Computed values

ordered In₀.₂₅Al₀.₇₅As (Pmm2) / GFN1-xTB (tight binding) / unit-cell volume (8 atoms) 180.7 Å³ / volume per atom 22.59 Å³
Li₃TaSSe₃ (R3m) / r2SCAN / conventional cell volume (hexagonal axes) 720.4 Å³ / number of atoms in the cell 24 / volume per atom 30.01 Å³
KLiNb₂O₆ (Amm2) / SevenNet-l3i5 (machine-learned potential) / cell volume 266.9 Å³ / number of formula units Z 2 / volume per atom 13.35 Å³
Ta₃B₄ (Immm) / PET-MAD-S 1.6 (machine-learned potential) / volume of the unit cell (14 atoms) 144.2 Å³